Compound, Symmetry, Theory, αV/3 (300 K) [10⁻⁶/K], Grüneisen constant γ at 300 K, Cp (300 K) [J/(mol K)], Entropy at 298.15 K [J/(mol K)], experiment
AlLa, Pm-3m, r2SCAN meta-GGA, 10.23, 1.094, 48.54, 78.08, -
chalcopyrite CdSiAs2, -, PET-OMAD-S (machine-learned potential), 5.954, 0.729, 91.48, 135.80, standard entropy = 150.8 J/(mol K)
alpha-CaF2, -, GGA-PBEsol, 18.77, 1.783, 67.71, 69.24, "linear thermal expansion coefficient = 19 10⁻⁶/K (293 K), Grüneisen parameter = 1.679 (fluorite, 295.5 K), heat capacity = 67.03 J/(mol K) (fluorite, 298 K), standard entropy = 68.87 J/(mol K) (fluorite, 298 K)"
Pt4S3O, #121, GGA-PBEsol, 4.017, 0.822, 169.52, 217.60, -
rock-salt AgBr, #225, PET-OMAD-S (machine-learned potential), 27.19, 2.302, 52.00, 105.78, "linear thermal expansion coefficient = 35 10⁻⁶/K (cubic, 350 K), Grüneisen parameter = 2.354 (rock salt, 298 K), heat capacity = 55 J/(mol K) (273 K), standard entropy = 25.6 cal/(mol K) (NaCl type, 298 K)"
SrCdSn2O6, #146, PET-OMAD-S (machine-learned potential), 7.559, 1.110, 203.4, 225.9, -
BeCdGe2P4, I-4, GGA-PBEsol, 4.901, 0.661, 170.08, 202.00, -
tetragonal BaWO4, -, PET-OMAD-S (machine-learned potential), 12.30, 1.121, 118.74, 158.10, "linear thermal expansion coefficient = 23 10⁻⁶/K (tetragonal, along c), heat capacity = 133.8 J/(mol K) (298 K), standard entropy = 154.1 J/(mol K) (298 K)"